Computed values

Crystal; Space group; System; observed; Functional; Remark; Result
MnGa2Br8; C2/m, #12; -; -; r2SCAN+U+rVV10; -; "distance to the convex hull 0.0 meV atom⁻¹; volumetric mass density 4.10 g/cc"
CaGa2O4; Pna2_1, #33; (110) facet, a half-occupied layer of O termination above 2 O and Ga; -; r2SCAN meta-GGA; -; calculated surface bandgap E_g 2.82 eV
Ca5Al9; R-3m, #166; -; -; r2SCAN meta-GGA; -; "G 36 GPa; modulus of elasticity in tension 88 GPa"
AgBi2VO6; R3, #146; -; -; r2SCAN meta-GGA; -; "conduction-band Fröhlich electron–phonon coupling constant 2.42; polaronic binding energy of a conduction electron 130 meV; Fröhlich electron-phonon coupling parameter for holes 2.60; polaron binding energy for holes 139 meV"
SrSn2Cl6·5H2O; C2/c, #15; V_O, 4e (0, 0.22, 0.25), μ_i from equilibrium with the host's decomposition phases; -; r2SCAN+rVV10 with HSE06 band edges; further charges may be stable; E_form (E_F at midgap) 0.91 eV
Ca2PtScO6; P2_1/c, #14; -; -; HSE06 hybrid DFT; -; "magnitude of the largest Pt magnetic moment within atomic spheres 0.37 μ_B; magnitude of the largest O magnetic moment within atomic spheres 0.12 μ_B"
Ti3Te4; P6_3/m, #176; -; -; r2SCAN+rVV10; -; "EFG V_zz (Ti) -2.13 ×10²¹ V/m²; Ti quadrupolar asymmetry parameter η_Q 0.12; absolute value of eQV_zz/h at the titanium nucleus 12.7 MHz; highest-frequency Ti NQR line 2.72 MHz"
Zr2PdGe2; C2/m, #12; -; -; r2SCAN meta-GGA; -; "stiffness matrix element C11 219 GPa; stiffness matrix element C12 129 GPa; stiffness matrix element C13 96.6 GPa; stiffness matrix element C22 208 GPa; stiffness matrix element C23 118 GPa; stiffness matrix element C33 227 GPa"
NbNi2CoAl2; Pmma, #51; -; -; r2SCAN meta-GGA; -; "volumetric mass density 7.204 g/cc; ⟨d_NN⟩ 2.449 Å; unit cell dimension a 4.150 Å; unit cell dimension b 2.780 Å; lattice parameter c 12.91 Å; average Ni-site bond length (14 nearest neighbors) 2.744 Å"
MgPb2SSe2; Imm2; (100) surface, 8.1 Å film; -; GGA-PBEsol; -; VBM depth below vacuum 4.68 eV
SrAl4O7; C2/c, #15; -; SrAl4O7 (C2/c): optical gap = 5.11 eV (powder, doped with 15% Dy3+, combustion synthesis, UV absorption); G0W0 with spin-orbit coupling; -; calculated band gap E_g 6.96 eV
BaRhRuO6; P312; at 300 K; -; r2SCAN meta-GGA; -; "a-axis κ_ph within one 100 nm crystallite 5.8 W m⁻¹ K⁻¹; intragrain lattice thermal conductivity along b for a grain size of 100 nm 5.8 W m⁻¹ K⁻¹; κ_L ∥ c (within one 100 nm grain) 2.1 W m⁻¹ K⁻¹"